orthorhombic Zr₃MoSi₂ in Cmmm was studied in HSE06, where its lowest zone-centre optic mode frequency (negative when imaginary) equals 128.7 cm-1.
rhombohedral Sc₂CO in R-3m was studied in MACE-MPA-0 (machine-learned potential), where its lowest zone-centre optic mode frequency (negative when imaginary) equals 43.38 cm-1.